We ran DFT-r2SCAN on ScZrCo2 (space group P4/mmm) and found that its formation energy relative to the convex hull is 5 meV/atom, its cohesive energy (E<sub>coh</sub>) is 5.13 eV atom⁻¹, its DOS(E<sub>F</sub>) is 0.41 per eV per atom, its bare Sommerfeld coefficient is 3.84 mJ/(mol K²) and its mass density is 6.59 g/cm³. We ran PBEsol+DMFT on Zn<sub>10</sub>Au<sub>4</sub>RhIr (space group No. 65) and found that its linear specific heat coefficient γ is 9.70 mJ/(mol K²). We ran DFT-r2SCAN on In<sub>3</sub>Ag<sub>8</sub> (space group No. 12) and found that its formation energy relative to the convex hull is 9 meV/atom, its cohesive energy (E<sub>coh</sub>) is 2.79 eV atom⁻¹, its DOS(E<sub>F</sub>) is 0.27 per eV per atom, its bare Sommerfeld coefficient is 7.2 mJ/(mol K²) and its mass density is 9.86 g/cm³. We ran PBEsol+DMFT on the (100) surface plane of Co<sub>2</sub>YGe<sub>2</sub> (space group No. 139) (3.9 Å thick) and found that its linear specific heat coefficient γ is 16.395 mJ/(mol K²). We ran PBEsol+DMFT on Pt<sub>4</sub>V (space group No. 12) (at the lattice parameters of VAu<sub>4</sub>) and found that its linear specific heat coefficient γ is 21.005 mJ/(mol K²). When Mn<sub>6</sub>O (space group No. 162) (uniaxial strain ε = -2.25% along [11-20]) is calculated with PBEsol+DMFT, the linear specific heat coefficient γ is 36.806 mJ/(mol K²). When Ni3InSn2 (space group P6/mmm) (+1.5% biaxial strain in the (0001) plane) is calculated with PBEsol+DMFT, the linear specific heat coefficient γ is 5.316 mJ/(mol K²). When RhSc<sub>2</sub>Y (space group No. 71) is calculated with DFT-r2SCAN, the formation energy relative to the convex hull is 61 meV/atom, the cohesive energy (E<sub>coh</sub>) is 4.90 eV atom⁻¹, the DOS(E<sub>F</sub>) is 0.97 per eV per atom, the bare Sommerfeld coefficient is 9.16 mJ/(mol K²) and the mass density is 5.20 g/cm³. We ran DFT-r2SCAN on YAgZn3 (space group Cmcm) and found that its formation energy relative to the convex hull is 62 meV/atom, its cohesive energy (E<sub>coh</sub>) is 2.56 eV atom⁻¹, its DOS(E<sub>F</sub>) is 0.55 per eV per atom, its bare Sommerfeld coefficient is 6.50 mJ/(mol K²) and its mass density is 7.01 g/cm³. When CaMo2O4 (space group Fd-3m) is calculated with r²SCAN+U, the constant-volume heat capacity (Cv, 50 K) is 18.2 J/(mol K), the constant-volume heat capacity (Cv, 100 K) is 51.8 J/(mol K), the constant-volume heat capacity (Cv, 200 K) is 107.8 J/(mol K), the constant-volume heat capacity (Cv, 298 K) is 136.5 J/(mol K), the constant-volume heat capacity (Cv, 600 K) is 163.8 J/(mol K) and the constant-volume heat capacity (Cv, 1000 K) is 170.8 J/(mol K). When Ru<sub>4</sub>CrSc<sub>3</sub> (space group No. 123) is calculated with DFT-r2SCAN, the formation energy relative to the convex hull is 46 meV/atom, the cohesive energy (E<sub>coh</sub>) is 5.48 eV atom⁻¹, the DOS(E<sub>F</sub>) is 0.65 per eV per atom, the bare Sommerfeld coefficient is 12.32 mJ/(mol K²) and the mass density is 7.94 g/cm³. We ran r²SCAN+U on SrCo3(P2O7)2 (space group P21/c) and found that its constant-volume heat capacity (Cv, 50 K) is 51 J/(mol K), its constant-volume heat capacity (Cv, 100 K) is 152 J/(mol K), its constant-volume heat capacity (Cv, 200 K) is 284 J/(mol K), its constant-volume heat capacity (Cv, 298 K) is 363 J/(mol K), its constant-volume heat capacity (Cv, 600 K) is 475 J/(mol K) and its constant-volume heat capacity (Cv, 1000 K) is 519 J/(mol K). When BiGaIn (space group No. 11) is calculated with r²SCAN+rVV10, the formation energy relative to the convex hull is 97 meV/atom, the cohesive energy (E<sub>coh</sub>) is 2.67 eV atom⁻¹, the DOS(E<sub>F</sub>) is 0.42 per eV per atom, the bare Sommerfeld coefficient is 2.97 mJ/(mol K²), the mass density is 8.50 g/cm³ and the formation energy with SOC is 0.075 eV atom⁻¹. We ran DFT-r2SCAN on AlCaBa (space group No. 107) and found that its formation energy relative to the convex hull is 75 meV/atom, its cohesive energy (E<sub>coh</sub>) is 2.69 eV atom⁻¹, its DOS(E<sub>F</sub>) is 0.36 per eV per atom, its bare Sommerfeld coefficient is 2.52 mJ/(mol K²) and its mass density is 2.99 g/cm³. We ran r²SCAN, quasi-harmonic to first order, at constant pressure, with the electrons' part, if any on CsB<sub>4</sub>O<sub>6</sub> (space group No. 148) and found that its constant-pressure heat capacity C<sub>p</sub> at 300 K computed with the r2SCAN functional is 152 J/(mol K). When EuGe<sub>2</sub>O<sub>5</sub> (space group No. 15) is calculated with DFT-r2SCAN, the formation energy relative to the convex hull is 20 meV/atom, the cohesive energy (E<sub>coh</sub>) is 5.25 eV atom⁻¹, the DOS(E<sub>F</sub>) is 0.42 per eV per atom, the bare Sommerfeld coefficient is 8.00 mJ/(mol K²) and the mass density is 6.46 g/cm³.